La4PtAu3 [Pmm2] by r2SCAN meta-GGA => energy above the ground-state hull 4 meV per atom, cohesive energy of the solid 4.95 eV/atom, D(EF) 0.82 per eV per atom, bare electronic specific heat coefficient γ 15.36 mJ/(mol K²), density 10.28 g cm⁻³, ΔEf with SOC -1.003 eV/atom
tetragonal Al2CoCu2 [No. 139] by PBEsol+DMFT => linear specific heat coefficient γ 13.520 mJ/(mol K²)